We ran r2SCAN meta-GGA on LiBa4Np3O12 in No. 229 and found that its mean atomic volume is 16.3 Å³/atom.
When Ag2F5 in No. 2 is calculated with r2SCAN meta-GGA, the distance between the nearest silver and fluorine atoms is 1.91 Å.
When the (001) surface of VB in Pnma (4.3 Å film) is calculated with HSE06 hybrid DFT, the theoretical energy gap is 0.00 eV. As measured, bulk VB (Cmcm) has a band gap of 0 eV (metallic, no gap).
We ran r2SCAN meta-GGA on YAg8In3 in No. 156 and found that its mean net atomic charge of Y from Bader analysis is 1.71 e, its mean net atomic charge of Ag from Bader analysis is -0.28 e and its mean net atomic charge of In from Bader analysis is 0.16 e.
We ran r2SCAN meta-GGA on Y2Pt8As in No. 38 and found that its 44 component of the elastic stiffness tensor in Voigt notation is 35.8 GPa, its 55 component of the elastic stiffness tensor in Voigt notation is 59.5 GPa and its 66 component of the elastic stiffness tensor in Voigt notation is 61.4 GPa.
When La2AsSe in P4/mmm is calculated with PET-OMat-S (machine-learned potential), the lowest optical phonon frequency at Γ (imaginary shown as negative) is 73.59 cm-1.
We ran r2SCAN+rVV10 on TlLuTe2 in No. 166 and found that its net magnetic moment μ is 0.00 Bohr magnetons per atom.
We ran HSE06 hybrid DFT on Er4Si3 in I-43d (remark: without scattering by electrons; metallic, and in good metals electrons carry most of the heat; the lattice part leaves out scattering by electrons, so may be too high) and found that its a-axis lattice thermal conductivity at 300 K (BTE, HSE06) is 6.78 W/(m K), its κ_lat along the b axis at 300 K from the phonon Boltzmann equation in HSE06 is 6.78 W/(m K), its lattice thermal conductivity along the c axis at 300 K (BTE, HSE06) is 6.78 W/(m K), its Tr(κ_L)/3 of the isotope-pure crystal at 300 K from the phonon Boltzmann equation with HSE06 is 6.85 W/(m K) and its lattice thermal conductivity (LTC) along the highest-LTC direction, HSE06-BTE, 300 K is 6.78 W/(m K).